Simulation summary

SrLa2ZnO5 (space group I4/mcm)
functional: DFT (r2SCAN)
electron mass (in the ab plane): 0.74 m_e
electron mass (along c): 2.1 m_e

C<sub>10</sub>H<sub>15</sub>N<sub>3</sub>O<sub>2</sub> (space group #13)
functional: r2SCAN+rVV10
electron mass (at 8° from c): 5.2 m_e
electron mass (at 8° from the normal to the bc plane): 16 m_e